Simulation summary

| Compound | Symmetry | Functional | Total spin moment [μB per formula unit] |
|---|---|---|---|
| CsBa$_{2}$Fe$_{2}$F$_{11}$ | I4/mmm | r2SCAN+U | 0.00 |